First-principles data

Q: What does r2SCAN+rVV10 give for K2F3 in I4/mmm, no. 139?
A: The conventional cell volume (20 atoms) is 359.8 Å³.

Task: estimate the MACE-MPA-0 (machine-learned potential) result for KFe2As2 in I4/mmm, no. 139.
Answer: conventional cell volume (10 atoms) 192.9 Å³

Q: What does DFT-PBEsol give for CmPd2 in Fd-3m, no. 227 (remark: not the ground state)?
A: The conventional cell volume (24 atoms) is 440.6 Å³.

Task: estimate the r2SCAN+D3(BJ) result for Pt4S3Se3Te2 in Cm.
Answer: conventional cell volume 501.8 Å³ and number of formula units Z 2

Task: estimate the r2SCAN+rVV10 result for KHgAs in P63/mmc, no. 194.
Answer: conventional cell volume 173.8 Å³ and number of formula units Z 2

Task: estimate the DFT-PBE result for SnGe5N8 in R-3m, no. 166.
Answer: conventional cell volume (hexagonal axes) 455.0 Å³ and number of formula units Z 3

Task: estimate the DFT-r2SCAN result for InGa3N4 in Cmc21, no. 36.
Answer: conventional cell volume 395.8 Å³ and number of atoms in the cell 32

Q: What does PBE+D3(BJ) give for t-elemental selenium?
A: The conventional cell volume (3 atoms) is 73.30 Å³ and the volume per atom is 24.43 Å³.

Task: estimate the DFT-r2SCAN result for TiNiCu2 in P4/nmm, no. 129.
Answer: conventional cell volume (8 atoms) 99.28 Å³

Task: estimate the DFT-PBE result for Fe4Ta4Si7 in I4/mmm, no. 139.
Answer: conventional cell volume (60 atoms) 786.6 Å³ and volume per atom 13.11 Å³

Q: What does r2SCAN+rVV10 give for K3AsTe4 in Pnma, no. 62?
A: The conventional cell volume is 1231 Å³, the number of atoms in the cell is 32 and the volume per atom is 38.46 Å³.

Q: What does SG4 give for LuScMn4C4 in F222, no. 22?
A: The conventional cell volume is 426.6 Å³ and the number of atoms in the cell is 40.

Task: estimate the DFT-PBEsol result for Ni8GeSi7 in Pm.
Answer: conventional cell volume (16 atoms) 191.5 Å³ and volume per atom 11.97 Å³

Task: estimate the DFT-PBEsol result for Hf2Rh2AsP in P-4m2.
Answer: conventional cell volume 105.6 Å³ and number of atoms in the cell 6

Q: What does SOGGA give for Au2PdZn in P4/mmm, no. 123?
A: The conventional cell volume (Z = 1) is 60.87 Å³ and the volume per atom is 15.22 Å³.

Task: estimate the PET-OMat-S (machine-learned potential) result for Zr7TiSi4 in Amm2.
Answer: conventional cell volume 456.7 Å³ and number of atoms in the cell 24